Simulation summary

When Cd3HfRh8 in P3m1 is calculated with AM05, the volume of the conventional unit cell (Z = 1) is 188.2 Å³ and the volume per atom is 15.68 Å³.

When InAl in Pm is calculated with PET-OMat-S (machine-learned potential) (remark: doubtful: it relaxed to a cell whose proportions differ from the given one's by over 8%), the volume of the conventional unit cell is 180.7 Å³ and the number of formula units Z is 4.